Computed values

compound; space group; functional; absolute value of eQV_zz/h at the tantalum nucleus [MHz]; max. NQR freq. (Ta) [MHz]
HfTa2Fe9; R-3m, no. 166; r2SCAN meta-GGA; 463; 99.3